- crystalline Lu on an Al2O3 substrate, with 2 O/nm² at the interface: r2SCAN with HSE06 band edges (remark: a learned potential made the glass; doubtful) φBp 5.215 eV